DFT results

beta-lithium nitridoborate, Co substitutional on Li, 4e (0.24, 0.21, 0.31) by r²SCAN with HSE06 band edges => (2+/+) thermodynamic transition level below the conduction band edge 4.39 eV, (+/0) thermodynamic transition level above the valence band edge 2.57 eV, (+/0) thermodynamic transition level below the conduction band edge 2.13 eV, (0/-) thermodynamic transition level above the valence band edge 3.40 eV, (0/-) thermodynamic transition level below the conduction band edge 1.30 eV
fergusonite dysprosium orthoniobate, at 300 kelvin by DFT-r2SCAN => a-axis lattice thermal conductivity 5.4 W/(m·K), κL along b 4.1 W/(m·K), κ_lat (c axis) 5.4 W/(m·K)
CaLa2FeO6 (space group P-1) by DFT-HSE06 => size of the largest magnetic moment inside any iron atomic sphere 1.86 μB
fluorite-type Sn2Pt, (111)-plane biaxial strain: +1.5% by DFT-HSE06 => electronic DOS in a window of about ±0.2 eV centered on the Fermi energy 0.282 states/eV per atom, avg. Fermi velocity vF 10.34 10⁵ m/s, strain-induced change in total energy 4.765 meV/atom, average in-plane stress (tensile positive) 2.252 GPa
α-manganese(II) selenide, (210) slab, terminated by MnSe over MnSe, from the bulk band edges by DFT-HSE06 => surface electron affinity (EA) 2.78 eV
2H-WSe2 (space group P63/mmc), Si on Se's site, in the growth that favours it most by r²SCAN+rVV10 with HSE06 band edges => formation energy at the VBM for charge state 0 2.65 eV, formation energy at the VBM for charge state -1 3.17 eV, formation energy at the VBM for charge state -2 4.46 eV
ZrTa4S (space group P4/nmm) by DFT-r2SCAN => shear modulus of elasticity 61 GPa, modulus of elasticity 156 GPa
Zr5Ge2.25Ir0.75 (space group P63/mcm, No. 193), substitutionally disordered alloy by DFT-r2SCAN => mixing enthalpy 48.5 meV/atom, regular-solution coefficient of the mixing energy 0.690 eV per shared site, density ρ 7.96 g/cm3, relative excess volume V^E/V_Vegard 0.9 %
Fe3CuSb8 (space group P2/m) by DFT-r2SCAN => density of states at the Fermi energy including spin-orbit interaction 0.36 per eV per atom
calcia (CaO) (space group P63/mmc, No. 194), (0001) slab by r²SCAN+rVV10 => γ_surf 0.81 J/m²; vs observed: CaO (Fm-3m): mean surface energy 1.31 J/m² (heat of solution)
Rh5Ca6O15 (space group R32, No. 155) by DFT-r2SCAN => E_hull 79 meV/atom, atomisation energy per atom 5.14 eV per atom, density ρ 5.12 g/cm3
ZrPd3Al2 (space group P4/mmm) by DFT-r2SCAN => Zr 4d contribution to N(EF) in states per eV per Zr atom 1.38, Pd 4d contribution to N(EF) in states per eV per Pd atom 0.23, Al 3p contribution to N(EF) in states per eV per Al atom 0.27
niobium sesquioxide (Nb2O3) (space group C2/c, No. 15), at 300 kelvin by DFT-r2SCAN (remark: metallic, and in good metals electrons carry most of the heat; the lattice part leaves out scattering by electrons, so may be too high) => electronic contribution to the thermal conductivity at room temperature (Wiedemann–Franz law) 11 W/(m·K), a-axis lattice thermal conductivity 24 W/(m·K), κL along b 26 W/(m·K), κ_lat (c axis) 22 W/(m·K)
BaKAsS3 (space group P21/c, No. 14) by DFT-r2SCAN => r²SCAN energy gap without spin-orbit interaction 2.42 eV
C9H8O4 (space group P-1, No. 2) by r²SCAN+rVV10 => CBM effective mass 8.70 m_e
CoCrB2O6 (space group R-3, No. 148) by r²SCAN+U => incompressibility K 203 GPa
Sn4Pd3Rh (space group Pm, No. 6) by DFT-r2SCAN => Vzz at the Rh nucleus -2.55 ×10²¹ V/m², ηQ(Rh) 0.71
P-4m2 Si3Ge(110) [diamond structure (100)]/P4/nmm LaCuOSe(102) interface by r²SCAN+rVV10 => work of separation 0.91 J/m², minimum distance across the interface d_min 1.68 Å, interface dipole Δ 1.51 eV
Zn3Au2Cu3 (space group Pmmm, No. 47) by DFT-r2SCAN => Cu 3d contribution to N(EF) in states per eV per Cu atom 0.089, Au 5d contribution to N(EF) in states per eV per Au atom 0.074, Zn 3d contribution to N(EF) in states per eV per Zn atom 0.006
CuWHf2 (space group P4/mmm, No. 123) by PET-OMAD-S (machine-learned potential) => Hill shear modulus 42.64 GPa, Young's modulus (Voigt–Reuss–Hill average) 115.9 GPa, elastic tensor component C11 180.7 GPa, elastic tensor component C12 139.6 GPa, elastic tensor component C13 107.9 GPa, elastic tensor component C33 170.0 GPa
AlTe (space group R3m) by rev-vdW-DF2 => softest optical mode frequency at q = 0 (negative if unstable) 47.91 cm⁻¹, direction-averaged lattice contribution to the thermal conductivity at room temperature 12.86 W/(m·K), lattice thermal conductivity perpendicular to the c axis at room temperature 18.46 W/(m·K), isotopically pure lattice thermal conductivity κ_pure at room temperature, averaged over x, y and z 14.23 W/(m·K)
Sb2SSe2 (space group R-3m), sheet, 2 layers by rev-vdW-DF2 => surface electron affinity (EA) 5.15 eV
BiNiRbF6 (space group P3, No. 143) by DFT-HSE06 => cell volume per atom 18.6 Å3/atom
P-62m Pt2Ge(10-11)/Immm RbO(011) interface by r²SCAN+rVV10 (remark: this method failed a lab check: work of separation) => work of separation 0.63 J/m²
AlVTa (space group Imma, No. 74) by DFT-r2SCAN => shear modulus of elasticity 109 GPa, modulus of elasticity 270 GPa, ν 0.24, density ρ 9.29 g/cm3, incompressibility K 170 GPa, universal elastic anisotropy index 0.21
TaCr2/c-BN(001) by r²SCAN with HSE06 band edges (remark: this method failed its lab check) => n-type barrier height 3.08 eV, p-type barrier height 2.70 eV
SrCu2O4 (space group I41/a), at 600 K by DFT-r2SCAN => a-axis lattice thermal conductivity 6.6 W/(m·K), κL along b 6.6 W/(m·K), κ_lat (c axis) 7.3 W/(m·K)
Ga3Co4Ge (space group P4/mmm, No. 123) by DFT-r2SCAN => lattice parameter a 2.859 Å, c 11.46 Å, density ρ 9.172 g/cm3, average nearest-neighbor distance 2.459 Å, minimum first-shell coordination distance d_min of Ga 2.463 Å, longest center-to-vertex distance in the Ga coordination polyhedron 2.524 Å
MoWNb2 (space group P4/mmm, No. 123) by mBEEF => calculated VBM–CBM gap 0.00 eV
CuBiBaF7 (space group P-1, No. 2) by DFT-r2SCAN => density ρ 6.22 g/cm3, E_hull (compound itself excluded from the hull) 49 meV/atom, atomisation energy per atom 4.27 eV per atom
CaCdSn (space group P-62m), (10-10) surface, ending in half a plane of Cd over Sn by DFT-r2SCAN => electron work function 4.05 eV
CuY2Ge (space group Amm2, No. 38) by r²SCAN+rVV10 => density ρ 5.84 g/cm3, E_hull (compound itself excluded from the hull) 40 meV/atom, atomisation energy per atom 4.88 eV per atom, DOS at the Fermi level 0.51 per eV per atom